crystal & space group & system & theory & fractional four-phonon contribution to the inverse lifetime of heat-carrying phonons at 300 K from Boltzmann transport theory at the r2SCAN level [%] & Λ$_{50}$ at 300 K (phonon BTE, r2SCAN) [nm] \\
\hline
Al$_{4}$Fe$_{2}$O$_{9}$ & #165 & temperature: 300 & r2SCAN & 3.5 & 70.3 \\
CsB$_{6}$As$_{5}$ & #12 & temperature: 300 & r2SCAN & 7.0 & 19.5 \\